r2SCAN predicts that Cs3ThF7 in Cm has an average net Bader charge per Cs atom of 0.92 e, an average net Bader charge per Th atom of 2.99 e and an average net Bader charge per F atom of -0.82 e.
r2SCAN predicts that Ca2MgPd3Ga4 in P-4m2 has an average net Bader charge per Ca atom of 1.41 e, an average net Bader charge per Mg atom of 1.50 e, an average net Bader charge per Pd atom of -1.18 e and an average net Bader charge per Ga atom of -0.20 e.